DFT results

formula  space group  case  theory  remark  result
LiLaGe2  Pnma  -  r²SCAN  metallic, and in good metals electrons carry most of the heat  electronic thermal conductivity by Wiedemann Franz at 300 K 8.8 W/(m K); bulk over shear modulus 1.32; longitudinal sound speed 4.58 km/s; transverse sound speed 2.81 km/s; mean sound speed 3.10 km/s; Debye temperature 331 K; minimum lattice thermal conductivity 0.73 W/(m K)
Ti(AsO4)F  C2/c  -  r²SCAN  -  mean phonon frequency (Ti) 321 cm-1; mean phonon frequency (As) 327 cm-1; mean phonon frequency (O) 464 cm-1; mean phonon frequency (F) 305 cm-1
C4H3AgN2O  P21/c  -  r2SCAN+rVV10  -  shear modulus 13.7 GPa; Young's modulus 36.4 GPa; Poisson ratio 0.32; density 3.13 g/cm³; hydrostatic bulk modulus 26.3 GPa; universal anisotropy index 4.5
HgBeSe2  Pna21  N_Se defect, 4a site (0.05, 0.6, 0.67), most favorable growth conditions for the defect  r2SCAN with HSE06 band edges  -  formation energy with Fermi level in mid gap 2.42 eV
CsLiNp2Se4  Cmcm  -  r2SCAN+rVV10  -  sizes of spin moments (with spin-orbit coupling, Np) 3.56 μB
Sn5Ge5Si6  P1  neutral Sn-on-Ge antisite (site 1 of 5), 32-atom cell, from the pure elements  HSE06  doubtful: it includes the strain energy of another functional's geometry  formation energy 0.07 eV
Mo2Pd3  I4/mmm  (001) surface, 9.9 Å film  PBEsol  -  surface energy 1.69 J/m2
Li4ReO5  P-1  -  r²SCAN  -  volume 8.8 Å³/atom
Ba2Zn4AlSi3  P-4m2  -  r²SCAN  -  colour CIELAB (L*) 76; colour CIELAB (a*) 1; colour CIELAB (b*) -6; colour CIELAB (C*) 6
V4GaSn  P4/mmm  -  r²SCAN  -  plasma frequency 1.88 eV; rms Fermi velocity 1.65 ×10⁵ m/s; resistivity times mean free path 24.4 ×10⁻¹⁶ Ω m²; lowest plasma frequency 0.77 eV; highest plasma frequency 2.23 eV; resistivity times mean free path along best axis 17.3 ×10⁻¹⁶ Ω m²
CsCuCoBr5  P-1  -  r2SCAN+U+rVV10  -  magnetisation 0.099 T
MoCrPt6  P4/mmm  +1% biaxial strain in the (100) plane  r²SCAN  -  density of states within about 0.2 eV of the Fermi level 0.775 states/eV per atom; spin polarisation near the Fermi level 47.07 %; largest spin moment on one atom 3.555 μB; energy relative to the unstrained cell 2.893 meV/atom; mean in-plane stress, positive in tension 3.032 GPa